Simulation summary

optB86b-vdW predicts that Sr2Mn4Si3Ge (Amm2) (remark: another spin order may be lower) has a total spin moment per formula unit of 7.61 μB.
DFT (PBEsol) predicts that La2ThBe3Si3 (P63/mcm) has a total magnetic moment of 0.00 μB/formula unit.
DFT (r2SCAN) gives Bi2FeScO6 (P4/mmm) (remark: doubtful; another spin order may be lower) a magnetic moment per formula unit of 1.86 μB.
DFT (r2SCAN) predicts that Mn2FeNiB2 (Fmm2) has a total magnetic moment of 6.07 μB per formula unit.
r2SCAN+D4 predicts that NbSeCl3 (P2/c) has a total magnetization per formula unit of 0.00 Bohr magnetons.
r2SCAN+U gives Cu2TcO3 (C2/m) a magnetic moment per formula unit of 0.00 μB.
DFT (r2SCAN) predicts that LaW2N3 (I4/mmm) has a total magnetic moment of 0.00 μB/formula unit.
r2SCAN+rVV10 gives Rb2KVCl5 (P4/mmm) a total magnetic moment of 0.00 μB per formula unit.
r2SCAN+rVV10 predicts that Zn2Sn2As3P (C2) has a magnetic moment per formula unit of 0.00 μB.
r2SCAN+rVV10 predicts that Ag2PuI6 (R3) has a total magnetic moment per formula unit of 4.00 μB.
HSE06+D3 predicts that TlBi5B10O24 (Pm) has a net magnetic moment of 0.00 μB/formula unit.
DFT (PBEsol) gives UIn3 (Pm-3m) (remark: not the ground state) a magnetic moment of 2.54 μB per formula unit.